{"formula": "HfZr2Al", "sg": "P4/mmm", "xc": "r2SCAN", "principal component of the electric field gradient at the hafnium site [×10²¹ V/m²]": -3.62, "electric field gradient asymmetry η at the hafnium nucleus": 0.00, "unsigned quadrupole coupling constant (QCC) of Hf [MHz]": 295, "Hf NQR frequency ν_NQR (highest line) [MHz]": 63.1, "principal component of the electric field gradient at the zirconium site [×10²¹ V/m²]": 0.25, "electric field gradient asymmetry η at the zirconium nucleus": 0.43}
{"formula": "LaPt2Al", "sg": "P63/mmc", "xc": "r2SCAN", "E_form [eV/atom]": -1.20}